Calculated properties

Within r²SCAN+D3(BJ), ZrTiS4 [P2/m, monoclinic] is found to have a unit cell volume of 125.1 Å³ and a number of formula units Z of 1.